First-principles data

Crystal & Space group & Case & Method & Remark & Result \\
\hline
orthorhombic Y$_4$C$_2$O & Imma & - & r²SCAN & - & stiffness coefficient c$_{11}$ 198 GPa; stiffness coefficient c$_{12}$ 38.8 GPa; stiffness coefficient c$_{13}$ 59.7 GPa; stiffness coefficient c$_{22}$ 186 GPa; stiffness coefficient c$_{23}$ 75.7 GPa; stiffness coefficient c$_{33}$ 180 GPa \\
tetragonal AgGa$_2$Sn$_2$ & P4/mbm & - & r²SCAN & - & imaginary part of the interband dielectric function at 0.5 eV 156; imaginary part of the interband dielectric function at 0.75 eV 126; imaginary part of the interband dielectric function at 1 eV 76; imaginary part of the interband dielectric function at 1.25 eV 52; imaginary part of the interband dielectric function at 1.5 eV 38; imaginary part of the interband dielectric function at 2 eV 26 \\
ZnSi$_{0.5}$Ge$_{0.5}$N$_2$ & Pna2$_1$ & disordered solid solution & HSE & - & calculated E$_g$ 4.10 eV \\
tetragonal ordered PbS$_{0.8}$Se$_{0.2}$(100) slab & I4/m & film 9.4 angstroms in thickness & HSE & - & surface ionisation energy 4.85 eV \\
orthorhombic Y$_2$Ir$_3$Si$_4$ & Cmce & - & r²SCAN & - & ρλ along the worst axis 30.8 ×10⁻¹⁶ Ω m² \\
monoclinic BiNb$_3$O$_9$ & P2$_1$/m & - & GW (G₀W₀@r²SCAN) & - & calculated smallest valence-to-conduction band separation at the same k-point 3.57 eV; Z(VBM) 0.75; quasiparticle renormalization factor Z at the CBM 0.78; calculated SOC-corrected band gap 3.52 eV; calculated min. direct gap (incl. SOC) 3.52 eV \\
β-TeO$_3$ & - & hafnium dopant on a tellurium site, 1 in every 8 substituted & r²SCAN & - & net μ$_{spin}$ per cell 2 μB; largest on-site spin moment 0.154 μB \\
CaPd2Al10 & Cmcm & - & r²SCAN & - & average Ca Bader charge 1.32 e; average Pd Bader charge -3.10 e; average Al Bader charge 0.49 e \\
orthorhombic Ba$_2$C$_3$ & Pnnm & - & r²SCAN & doubtful & relative permittivity ε$_r$ (electronic contribution, averaged over directions) 6.663; zero-frequency electronic refractive index (directional average) 2.581 \\
NiPtAu8 & P4/m & - & PBEsol+DMFT & - & largest long-lived d-shell local moment in the paramagnetic state 0.645 μB; maximum equal-time d-shell moment 1.017 μB \\
trigonal ordered Hf$_{0.75}$Ti$_{0.25}$Zn$_2$ & P3m1 & - & r²SCAN & - & stiffness coefficient c$_{11}$ 224 GPa; stiffness coefficient c$_{12}$ 71.9 GPa; stiffness coefficient c$_{13}$ 67.3 GPa; stiffness coefficient c$_{33}$ 232 GPa; stiffness coefficient c$_{44}$ 77.4 GPa; stiffness coefficient c$_{14}$ 2.2 GPa \\
tetragonal CS$_2$ & P4$_2$/mnm & - & HSE06+D3 & - & m$_e$* 1.53 m_e \\
rhombohedral CuAlP$_2$S$_6$ & R3 & - & r²SCAN+rVV10 and r²SCAN & - & stiffness coefficient c$_{15}$ 2.1 GPa \\
orthorhombic Mg$_2$Pt$_4$Si$_3$ & Cmce & - & r²SCAN & - & ρλ along the worst axis 19.1 ×10⁻¹⁶ Ω m² \\
AsN & Cm & - & r²SCAN+rVV10 & - & stiffness coefficient c$_{46}$ -1.6 GPa \\
monoclinic Bi$_3$FeO$_7$ & P2$_1$ & - & r²SCAN+U and PBEsol+U & signs depend on the cell's orientation & piezo coefficient d34 -1.4 pC/N; piezo coefficient d36 0.9 pC/N \\